formula, space group, theory, N(EF) with SOC [per eV per atom]
YZnSn2, P4/nmm, DFT-r2SCAN, 0.39
Pd6AuBi, Fm-3m, DFT-r2SCAN, 0.53
CaIrPtGa2, P4/nmm, DFT-r2SCAN, 0.37
tetragonal Ba2In2Bi5, P4/mmm, r2SCAN+rVV10, 0.64